Calculated properties

r²SCAN+rVV10 gives Na₃Cr₂TiTe₆ (space group C2/m, monoclinic) an electron DOS effective mass of 2.9 m0, a N_C (300 K) of 1.2e+20 cm⁻³, an energy offset of the next same-spin conduction band of 0.10 eV, a ΔE from CBM to opposite-spin CBM of 0.57 eV, a hole effective mass of 0.94 m0 and a valence band DOS mass of 1.1 m0.
DFT (r2SCAN) gives LiPuO₂(AsO₄) (space group P-1, triclinic) an electron DOS effective mass of 9.8 m0, a N_C (300 K) of 7.7e+20 cm⁻³, an energy offset of the next same-spin conduction band of 0.05 eV, a ΔE from CBM to opposite-spin CBM of 0.33 eV, a hole effective mass of 7.7 m0 and a valence band DOS mass of 8.2 m0.
r²SCAN+U+rVV10 predicts that Mn₂Sb₃O₅I₃ (space group P-1, triclinic) has an electron DOS effective mass of 2.0 m0, a N_C (300 K) of 6.8e+19 cm⁻³, an energy offset of the next same-spin conduction band of 0.15 eV, a hole effective mass of 4.8 m0, a valence band DOS mass of 4.8 m0 and a valence band effective density of states N_v at 300 K of 2.6e+20 cm⁻³.
r²SCAN+rVV10 gives C16H8F8I4S2 (space group P-1) an electron DOS effective mass of 1.6 m0, a N_C (300 K) of 5.3e+19 cm⁻³, a ΔE to next CB of 0.11 eV, a hole effective mass of 3.3 m0, a valence band DOS mass of 5.7 m0 and a valence band effective density of states N_v at 300 K of 3.4e+20 cm⁻³.
r²SCAN+U+rVV10 predicts that Fe₂OBr₃ (space group C2/m, monoclinic) has an electron DOS effective mass of 13 m0, a N_C (300 K) of 1.2e+21 cm⁻³, an energy offset of the next same-spin conduction band of 0.00 eV, a hole effective mass of 29 m0, a valence band DOS mass of 12 m0 and a valence band effective density of states N_v at 300 K of 9.9e+20 cm⁻³.
r²SCAN+U gives PaUTi₂O₈ (space group P1, triclinic) an electron DOS effective mass of 13 m0, a N_C (300 K) of 1.2e+21 cm⁻³, an energy offset of the next same-spin conduction band of 0.01 eV, a hole effective mass of 25 m0, a valence band DOS mass of 18 m0 and a valence band effective density of states N_v at 300 K of 1.9e+21 cm⁻³.
r²SCAN+rVV10 predicts that Cs₂HgSeBr₆ (space group I4/mmm, tetragonal) has an electron DOS effective mass of 1.3 m0, a N_C (300 K) of 3.9e+19 cm⁻³, a ΔE to next CB of 0.74 eV, a hole effective mass of 0.81 m0, a valence band DOS mass of 3.6 m0 and a valence band effective density of states N_v at 300 K of 1.7e+20 cm⁻³.
DFT (r2SCAN) predicts that BaScS2F (space group P4/mmm) has an electron DOS effective mass of 0.62 m0, a N_C (300 K) of 1.2e+19 cm⁻³, a ΔE to next CB of 0.68 eV, a hole effective mass of 0.60 m0, a valence band DOS mass of 0.75 m0 and a valence band effective density of states N_v at 300 K of 1.6e+19 cm⁻³.
r²SCAN+rVV10 gives C₁₇H₁₆O₂ (space group P2₁, monoclinic) an electron DOS effective mass of 13 m0, a N_C (300 K) of 1.2e+21 cm⁻³, a ΔE to next CB of 0.00 eV, a hole effective mass of 21 m0, a valence band DOS mass of 10 m0 and a valence band effective density of states N_v at 300 K of 8.4e+20 cm⁻³.
DFT (r2SCAN) gives K4P2O6·4H2O (space group Cc) an electron DOS effective mass of 0.74 m0, a N_C (300 K) of 1.6e+19 cm⁻³, a ΔE to next CB of 0.79 eV, a hole effective mass of 8.7 m0, a valence band DOS mass of 13 m0 and a valence band effective density of states N_v at 300 K of 1.2e+21 cm⁻³.
DFT (r2SCAN) predicts that Ba₃WO₆ (space group P-1, triclinic) has an electron DOS effective mass of 1.4 m0, a N_C (300 K) of 4.2e+19 cm⁻³, a ΔE to next CB of 0.12 eV, a hole effective mass of 4.5 m0, a valence band DOS mass of 7.6 m0 and a valence band effective density of states N_v at 300 K of 5.2e+20 cm⁻³.
r²SCAN+rVV10 gives CsVSeS₂ (space group P-1, triclinic) an electron DOS effective mass of 7.7 m0, a N_C (300 K) of 5.4e+20 cm⁻³, an energy offset of the next same-spin conduction band of 0.04 eV, a hole effective mass of 2.1 m0, a valence band DOS mass of 4.4 m0 and a valence band effective density of states N_v at 300 K of 2.3e+20 cm⁻³.
DFT (r2SCAN) predicts that Zr₂RuPtBi₂ (space group I-42d, tetragonal) has an electron DOS effective mass of 0.24 m0, a N_C (300 K) of 2.9e+18 cm⁻³, a ΔE to next CB of 0.42 eV, a hole effective mass of 0.72 m0, a valence band DOS mass of 1.8 m0 and a valence band effective density of states N_v at 300 K of 6e+19 cm⁻³.
DFT (r2SCAN) gives CaBe2As2 (space group P-3m1) an electron DOS effective mass of 2.5 m0, a N_C (300 K) of 9.8e+19 cm⁻³, a ΔE to next CB of 0.88 eV, a hole effective mass of 0.31 m0, a valence band DOS mass of 0.59 m0 and a valence band effective density of states N_v at 300 K of 1.1e+19 cm⁻³.
r²SCAN+U gives MnSn₂SbO₈ (space group Cmmm, orthorhombic) an electron DOS effective mass of 2.0 m0, a N_C (300 K) of 7.1e+19 cm⁻³, an energy offset of the next same-spin conduction band of 2.05 eV, a hole effective mass of 4.0 m0, a valence band DOS mass of 4.1 m0 and a valence band effective density of states N_v at 300 K of 2.1e+20 cm⁻³.
r²SCAN+rVV10 predicts that C26H30N12O8 (space group P-1) has an electron DOS effective mass of 3.6 m0, a N_C (300 K) of 1.7e+20 cm⁻³, a ΔE to next CB of 0.00 eV, a hole effective mass of 16 m0, a valence band DOS mass of 8.7 m0 and a valence band effective density of states N_v at 300 K of 6.4e+20 cm⁻³.
r²SCAN+rVV10 gives (N2H5)2(C6O4Cl2) (space group P21/c) an electron DOS effective mass of 12 m0, a N_C (300 K) of 9.8e+20 cm⁻³, a ΔE to next CB of 0.00 eV, a hole effective mass of 8.3 m0, a valence band DOS mass of 11 m0 and a valence band effective density of states N_v at 300 K of 9.6e+20 cm⁻³.
r²SCAN+rVV10 gives RbNaLiBr3 (space group C2/m) an electron DOS effective mass of 0.39 m0, a N_C (300 K) of 6.1e+18 cm⁻³, a ΔE to next CB of 1.29 eV, a hole effective mass of 14 m0, a valence band DOS mass of 19 m0 and a valence band effective density of states N_v at 300 K of 2e+21 cm⁻³.
DFT (r2SCAN) gives Tc(SeO₃)₂ (space group P2₁/c, monoclinic) an electron DOS effective mass of 12 m0, a N_C (300 K) of 1.1e+21 cm⁻³, an energy offset of the next same-spin conduction band of 0.00 eV, a hole effective mass of 3.4 m0, a valence band DOS mass of 3.3 m0 and a valence band effective density of states N_v at 300 K of 1.5e+20 cm⁻³.
r²SCAN+rVV10 gives C9H13ClN2O5 (space group P-1) an electron DOS effective mass of 8.7 m0, a N_C (300 K) of 6.4e+20 cm⁻³, a ΔE to next CB of 0.09 eV, a hole effective mass of 32 m0, a valence band DOS mass of 12 m0 and a valence band effective density of states N_v at 300 K of 1.1e+21 cm⁻³.
DFT (r2SCAN) predicts that LaSF (space group P63/mmc) has an electron DOS effective mass of 0.51 m0, a N_C (300 K) of 9.2e+18 cm⁻³, a ΔE to next CB of 1.23 eV, a hole effective mass of 0.64 m0, a valence band DOS mass of 0.70 m0 and a valence band effective density of states N_v at 300 K of 1.5e+19 cm⁻³.
r²SCAN+rVV10 gives K₃OAt (space group Pm-3m, cubic) an electron DOS effective mass of 0.29 m0, a N_C (300 K) of 3.9e+18 cm⁻³, a ΔE to next CB of 1.09 eV, a hole effective mass of 2.1 m0, a valence band DOS mass of 5.3 m0 and a valence band effective density of states N_v at 300 K of 3.1e+20 cm⁻³.
r²SCAN+rVV10 gives C24H32N2O4 (space group P-1) an electron DOS effective mass of 11 m0, a N_C (300 K) of 9.1e+20 cm⁻³, a ΔE to next CB of 0.03 eV, a hole effective mass of 7.1 m0, a valence band DOS mass of 7.8 m0 and a valence band effective density of states N_v at 300 K of 5.5e+20 cm⁻³.
r²SCAN+rVV10 predicts that C₅H₄O₃ (space group P2₁/c, monoclinic) has an electron DOS effective mass of 7.4 m0, a N_C (300 K) of 5.1e+20 cm⁻³, a ΔE to next CB of 0.00 eV, a hole effective mass of 9.1 m0, a valence band DOS mass of 9.5 m0 and a valence band effective density of states N_v at 300 K of 7.4e+20 cm⁻³.
r²SCAN+U predicts that Fe2P2O7 (space group C2/m) has an electron DOS effective mass of 12 m0, a N_C (300 K) of 1.1e+21 cm⁻³, an energy offset of the next same-spin conduction band of 0.01 eV, a hole effective mass of 33 m0, a valence band DOS mass of 22 m0 and a valence band effective density of states N_v at 300 K of 2.6e+21 cm⁻³.
DFT (r2SCAN) predicts that BaAgAuS₂ (space group Cmme, orthorhombic) has an electron DOS effective mass of 0.74 m0, a N_C (300 K) of 1.6e+19 cm⁻³, a ΔE to next CB of 0.79 eV, a hole effective mass of 0.41 m0, a valence band DOS mass of 0.52 m0 and a valence band effective density of states N_v at 300 K of 9.3e+18 cm⁻³.
r²SCAN+rVV10 predicts that C₁₄H₁₀ClN₃O₃S (space group P-1, triclinic) has an electron DOS effective mass of 6.9 m0, a N_C (300 K) of 4.5e+20 cm⁻³, a ΔE to next CB of 0.16 eV, a valence band DOS mass of 15 m0, a valence band effective density of states N_v at 300 K of 1.5e+21 cm⁻³ and an energy spacing of the two uppermost valence bands of 0.04 eV.
DFT (r2SCAN) gives KGaP₂S₇ (space group C2, monoclinic) an electron DOS effective mass of 3.0 m0, a N_C (300 K) of 1.3e+20 cm⁻³, a ΔE to next CB of 0.66 eV, a hole effective mass of 2.1 m0, a valence band DOS mass of 3.5 m0 and a valence band effective density of states N_v at 300 K of 1.6e+20 cm⁻³.
r²SCAN+rVV10 predicts that KVBrCl₆ (space group C2, monoclinic) has an electron DOS effective mass of 8.3 m0, a N_C (300 K) of 6e+20 cm⁻³, an energy offset of the next same-spin conduction band of 0.10 eV, a ΔE from CBM to opposite-spin CBM of 0.73 eV, a hole effective mass of 14 m0 and a valence band DOS mass of 5.5 m0.
r²SCAN+rVV10 gives BaLaAlTe₄ (space group P2₁/m, monoclinic) an electron DOS effective mass of 0.51 m0, a N_C (300 K) of 9e+18 cm⁻³, a ΔE to next CB of 0.81 eV, a hole effective mass of 0.48 m0, a valence band DOS mass of 0.80 m0 and a valence band effective density of states N_v at 300 K of 1.8e+19 cm⁻³.
r²SCAN+rVV10 predicts that TlAgI2 (space group I4/mcm) has an electron DOS effective mass of 0.46 m0, a N_C (300 K) of 7.8e+18 cm⁻³, a ΔE to next CB of 1.21 eV, a hole effective mass of 0.84 m0, a valence band DOS mass of 0.74 m0 and a valence band effective density of states N_v at 300 K of 1.6e+19 cm⁻³.
r²SCAN+rVV10 gives Fr₂PbBr₂Cl₂ (space group I4/mmm, tetragonal) an electron DOS effective mass of 0.85 m0, a N_C (300 K) of 2e+19 cm⁻³, a ΔE to next CB of 0.00 eV, a hole effective mass of 0.42 m0, a valence band DOS mass of 1.1 m0 and a valence band effective density of states N_v at 300 K of 2.9e+19 cm⁻³.